First-principles data

r²SCAN+rVV10 predicts that AuGeTe2 (Pmm2) has a bulk modulus B0 of 68 GPa. r2SCAN meta-GGA predicts that MnPd6Zn5 (Cmmm) has a bulk modulus B0 of 156 GPa. r2SCAN meta-GGA predicts that ScBC (P6_3/mmc) has a bulk modulus B0 of 231 GPa. r2SCAN meta-GGA gives Ba2ZnSi2 (C2/m) a bulk modulus B0 of 36 GPa. r²SCAN+rVV10 predicts that wurtzite InAs (P63mc) has a bulk modulus B0 of 60 GPa. As measured, InAs (zincblende, F-43m) has a bulk modulus of 60 GPa. r2SCAN meta-GGA predicts that WAl (P4/nmm) has a bulk modulus B0 of 200 GPa. DFT (PBEsol) gives Al4N3P (P3m1) a bulk modulus B0 of 151 GPa. r2SCAN meta-GGA gives Y8GeSi7 (C2) a bulk modulus B0 of 92 GPa.